At the r2SCAN+rVV10 level, substitutional cadmium on the indium site (Cd$_{\mathrm{In}}$) in orthorhombic La$_{3}$InO$_{6}$ [Cmc2$_{1}$, #36] (1 in 4) shows a theoretical widest gap in the density of states around E$_{F}$ of 2.804 eV and a theoretical energy gap between occupied and unoccupied states of 0.292 eV.
According to hybrid DFT (HSE06), substitutional arsenic on the selenium site (As$_{\mathrm{Se}}$) in hexagonal FrScSe$_{2}$ [P6$_{3}$/mmc, #194] (1 in 16) has a theoretical widest gap in the density of states around E$_{F}$ of 1.003 eV, a theoretical energy gap between occupied and unoccupied states of 0.420 eV, a total spin magnetic moment of the cell of 1 Bohr magnetons and a highest spin moment of any atom of 0.302 Bohr magnetons.
At the HSE06+D3(BJ) level, a neutral vacancy on the antimony sublattice (V$_{\mathrm{Sb}}$) (site 1 of 2) in trigonal MgSb$_{4}$Te$_{7}$ [P$\bar{3}$m1, #164] (48-atom cell) shows a theoretical widest gap in the density of states around E$_{F}$ of 0.500 eV and a theoretical energy gap between occupied and unoccupied states of 0.000 eV.
At the DFT (PBEsol) level, a neutral vacancy on the oxygen sublattice (V$_{\mathrm{O}}$) (site 1 of 3) in monoclinic Ni$_{2}$P$_{2}$O$_{7}$ [C2/m, #12] (33-atom cell) (remark: not the ground state) shows a theoretical widest gap in the density of states around E$_{F}$ of 0.595 eV and a theoretical energy gap between occupied and unoccupied states of 0.595 eV.
According to DSH, substitutional phosphorus on the selenium site (P$_{\mathrm{Se}}$) in wurtzite MgSe [P6$_{3}$mc, #186] (1 in 24) (remark: doubtful) has a theoretical widest gap in the density of states around E$_{F}$ of 2.359 eV. When undoped MgSe (zincblende, F-43m) is measured, the band gap is 4.0 eV.
According to HSE06+D3(BJ), AuAsTe [Pca21] has a theoretical widest gap in the density of states around E$_{F}$ of 0.590 eV and a theoretical energy gap between occupied and unoccupied states of 0.590 eV.
According to hybrid DFT (HSE06), a neutral vacancy on the bromine sublattice (V$_{\mathrm{Br}}$) in hexagonal FrMnBr$_{3}$ [P6$_{3}$/mmc, #194] (30-atom cell) (remark: not the ground state) has a theoretical widest gap in the density of states around E$_{F}$ of 3.297 eV, a theoretical energy gap between occupied and unoccupied states of 0.046 eV, a total spin magnetic moment of the cell of 29 Bohr magnetons and a highest spin moment of any atom of 4.536 Bohr magnetons.
At the DD-PBE0 level, a neutral vacancy on the aluminum sublattice (V$_{\mathrm{Al}}$) (site 3 of 4) in trigonal GaAlTeSe [P3m1, #156] (48-atom cell) (remark: doubtful) shows a theoretical widest gap in the density of states around E$_{F}$ of 0.263 eV and a total spin magnetic moment of the cell of 1 Bohr magnetons.
According to hybrid DFT (HSE06), hexagonal ordered Ba$_{0.5}$Ca$_{0.5}$As [P$\bar{6}$m2, #187] has a theoretical widest gap in the density of states around E$_{F}$ of 0.554 eV and a theoretical energy gap between occupied and unoccupied states of 0.554 eV.
At the CAM-B3LYP level, S substituting for O in Ba3SnO [Imma] (1 in 6) shows a theoretical widest gap in the density of states around E$_{F}$ of 2.270 eV and a theoretical energy gap between occupied and unoccupied states of 2.270 eV.
At the vdW-DF-C09 level, tetragonal ordered Rb$_{0.5}$Li$_{0.5}$Cl [P4/nmm, #129] shows a theoretical widest gap in the density of states around E$_{F}$ of 4.898 eV and a theoretical energy gap between occupied and unoccupied states of 4.898 eV.